Simulation summary

crystal, space group, system, experiment, theory, remark, result
rhombohedral Ge2Se3, "R-3m, no. 166", -, -, r²SCAN+rVV10, -, softest optical mode frequency at q = 0 (negative if unstable) 45.84 cm⁻¹
tetragonal GaHg2AgS4, "I-42m, no. 121", -, -, r²SCAN+SOC, -, valence-band spin splitting 41 meV; linear-in-k valence-band spin-splitting parameter 0.33 eV Å; energy separation of the spin-split conduction bands 0.00 meV; spin-splitting coefficient αCB 0.14 eV Å
zinc-blende GaAs, -, "molybdenum diffusing interstitially, q=+2, unpaired electrons: 2", -, r²SCAN, "If the spin changes on the way, to 4 unpaired electrons, the barrier in r2SCAN could be as low as 1.17 eV; If the spin changes on the way, to 4 unpaired electrons, the barrier in HSE06 could be as low as 1.20 eV", three-dimensional diffusion barrier 1.45 eV
AgGa(SO4)2, C2/m, holes, -, HSE06+SOC, "The holes are so heavy that they may hop rather than move in bands, which the calculation assumes", thermoelectric power (TEP) at 600 K with doping of 1e+18 per cubic centimetre 806 uV/K; thermoelectric power (TEP) at 600 K with doping of 1e+19 per cubic centimetre 608 uV/K; thermoelectric power (TEP) at 600 K with doping of 1e+20 per cubic centimetre 409 uV/K; thermoelectric power (TEP) at 600 K with doping of 1e+21 per cubic centimetre 208 uV/K
MoTe4Br, P-1, -, -, r²SCAN+rVV10 and r²SCAN, -, dimensionless Fröhlich coupling strength for electrons 0.860; stabilisation energy of the electron polaron 11 meV; electron polaron effective mass 0.53 m_0; effective longitudinal optical phonon frequency 13 meV
monoclinic CoBaN3, "C2/m, no. 12", -, -, r²SCAN and HSE06, -, high-frequency dielectric constant ε∞ 5.79; ionic permittivity 5.03; refractive index 2.41; linear birefringence 1.249; normal-incidence reflectivity from ε∞ 0.170; electronic contribution to the polarizability 13.8 Å³ per formula unit
hexagonal Ga3Au2La, "P6/mmm, no. 191", -, -, r²SCAN, -, "absorption cross section per particle volume (C_abs/V) for a small sphere immersed in water, 400 to 700 nm 15 μm²/μm³; absorption cross section per particle volume (C_abs/V) for a small sphere immersed in water, 700 to 1350 nm 4.2 μm²/μm³"
FeAl, Pm-3m, -, bulk modulus 152 GPa (B2), revPBE, -, bulk modulus 140 GPa
kesterite ZnAg2GeSe4, -, selenium-site vacancy, -, HSE06, further charges may be stable, (+2/0) transition level above the valence band 0.38 eV; (+2/0) transition level below the conduction band 0.88 eV
Sc3MoN4, P2/c, "neutral Mo vacancy, 32-atom cell", -, PBEsol, -, DOS within ~0.4 eV of EF 0.216 states/eV per atom
hexagonal In3Pd2IrY3, "P-62m, no. 189", -, -, r²SCAN, -, mean net atomic charge of Y from Bader analysis 1.69 e; mean net atomic charge of Ir from Bader analysis -1.72 e; mean net atomic charge of Pd from Bader analysis -1.59 e; mean net atomic charge of In from Bader analysis -0.06 e
orthorhombic AgYSe2, "P2_12_12_1, no. 19", negative charge carriers (e⁻), -, HSE06+SOC, -, maximum PF/τ at 300 K 10 ×10¹⁰ W/(m K² s); maximum PF/τ at 600 K 25 ×10¹⁰ W/(m K² s); maximum PF/τ at 900 K 43 ×10¹⁰ W/(m K² s)